According to DFT-r2SCAN, ThSe (Pm-3m) has a volume of the unit cell of 49.18 Å³ and a number of formula units Z of 1.
At the DFT-r2SCAN level, BaCdGaGe₂ (I4̄m2, No. 119) shows a cell volume V of 243.6 Å³ and a number of formula units Z of 2.
According to DFT-r2SCAN, SnO₂ (P4₂/nmc, No. 137) has a conventional cell volume (Z = 2) of 67.73 Å³.
At the DFT-PBEsol level, BaC₂ (C2/c, No. 15) shows a conventional cell volume (12 atoms) of 270.5 Å³.
According to DFT-r2SCAN, ScAuGaAl₄ (P4/mmm, No. 123) has a unit cell volume (7 atoms) of 123.8 Å³.
At the DFT-PBEsol level, VSnS₄ (Cmmm, No. 65) shows a unit cell volume of 242.4 Å³, a number of formula units Z of 2 and a volume per atom of 20.20 Å³.
According to DFT-PBE, PbZnS₂ (R3m, No. 160) has a unit cell volume (hexagonal axes) of 330.1 Å³ and a number of atoms in the cell of 12.
At the DFT-HSE06 level, K₂SiS₃ (P1̄, No. 2) shows a conventional cell volume (12 atoms) of 336.0 Å³.